In2Nb3Hf (No. 1) by DFT (PBEsol) -> unit-cell volume (Z = 2) 229.9 Å³
Fr3NaPt2BiSb3 (Pm) by r2SCAN+rVV10 -> cell volume V (10 atoms) 384.2 Å³
HgZn3S4 (P3m1) by PET-OMat-S (machine-learned potential) -> unit cell volume 348.1 Å³, number of formula units Z 2, volume per atom 21.76 Å³
ScYGe2 (No. 38) by r2SCAN+rVV10 -> cell volume V (8 atoms) 166.3 Å³
CaSc2Au3 (P4/mmm) by SevenNet-l3i5 (machine-learned potential) -> cell volume V 127.3 Å³, number of atoms in the cell 6
2H-aluminum phosphide by DFT (PBEsol) -> unit cell volume 81.72 Å³, number of atoms in the cell 4
K2NiF4-type HfSr2O4 by DFT (r2SCAN) -> volume of the unit cell (Z = 2) 213.2 Å³
PdGa (Pm-3m) by MS-PBEl -> volume of the conventional unit cell 29.10 Å³, number of atoms in the cell 2
InTlNa2Br4 (No. 10) by MACE-MPA-0 (machine-learned potential) -> unit cell volume (Z = 1) 265.4 Å³
AlGaO3 (No. 161) by PBE+D3 -> volume of the unit cell (hexagonal axes) 278.7 Å³, number of formula units Z 6, volume per atom 9.289 Å³
MnInGaAlO6 (P31m) by DFT (r2SCAN) -> unit-cell volume 314.7 Å³, number of formula units Z 3, volume per atom 10.49 Å³
Bi4Cd3SrK4 (No. 121) by PET-OMAD-S (machine-learned potential) -> cell volume (24 atoms) 849.1 Å³
Pt5IrFe2 (No. 55) by DFT (r2SCAN) -> unit cell volume (Z = 2) 232.0 Å³, volume per atom 14.50 Å³
InGeS3 (No. 162) by PET-MAD-S 1.6+D3(BJ) (machine-learned potential) -> volume of the unit cell (10 atoms) 228.0 Å³
Ag (Fm-3m) by SCAN -> volume of the unit cell 67.94 Å³, number of atoms in the cell 4
AlCu2RhSc4 (No. 166) by DFT (PBEsol) -> unit cell volume (hexagonal axes, 24 atoms) 411.7 Å³
Co2Pd2Cu (I4mm) by DFT (PBEsol) -> volume of the unit cell (Z = 2) 123.4 Å³
CuCo2Y (No. 166) by DFT (r2SCAN) -> cell volume V (hexagonal axes) 535.0 Å³, number of atoms in the cell 36
ZrCaP2 (No. 141) by DFT (r2SCAN) -> cell volume (16 atoms) 336.2 Å³
CoSn-type PbRh by PET-OMat (a learned potential that was trained on PBE), at its own relaxed structure and not DFT's -> unit cell volume 129.4 Å³, number of atoms in the cell 6
BiNbO5 (No. 85) by DFT (PBEsol) -> unit cell volume 192.7 Å³, number of atoms in the cell 14, volume per atom 13.76 Å³
anglesite (lead sulfate) by DFT (PBEsol) -> unit-cell volume (24 atoms) 316.6 Å³, volume per atom 13.19 Å³
Be2Zr7Te2 (No. 44) by DFT (r2SCAN) -> conventional cell volume 465.1 Å³, number of formula units Z 2, volume per atom 21.14 Å³
iodine monochloride (ICl) (No. 63) by optB88-vdW (remark: doubtful: it relaxed to a cell whose proportions differ from the given one's by over 8%) -> cell volume (Z = 4) 279.4 Å³, volume per atom 34.93 Å³
magnesium germanium phosphide (MgGeP2) (No. 122) by DFT (LDA) -> unit cell volume (Z = 4) 350.5 Å³, volume per atom 21.91 Å³
HfCu2S3 (No. 11) by DFT (r2SCAN) -> unit cell volume (12 atoms) 227.6 Å³
IrKGe (No. 63) by DFT (r2SCAN) -> volume of the conventional unit cell 359.2 Å³, number of atoms in the cell 12, volume per atom 29.93 Å³
ThCr2Si2-type Rh2BaAs2 by DFT (PBEsol) -> cell volume (10 atoms) 208.7 Å³
BaMgCu2 (R-3m) by r2SCAN+SOC -> cell volume V (hexagonal axes) 298.0 Å³, number of atoms in the cell 12
Ga3Pd2La (No. 191) by DFT (PBE) -> unit cell volume (Z = 1) 113.1 Å³, volume per atom 18.86 Å³
Mg2TiAu2Ga2 (R-3m) by SCAN+rVV10 -> cell volume V (hexagonal axes) 363.7 Å³, number of atoms in the cell 21
CrMoSe6 (No. 225) by DFT (PBE) -> cell volume (Z = 4) 926.4 Å³